Computed values

DFT-r2SCAN gives VMo6 (space group R-3m) an electronic density of states near the Fermi level (within about 0.2 eV) of 0.498 states/eV per atom.
DFT-HSE06 gives ZrIr3Ge2Si2 (space group Pm, no. 6) an electronic density of states near the Fermi level (within about 0.2 eV) of 0.319 states/eV per atom.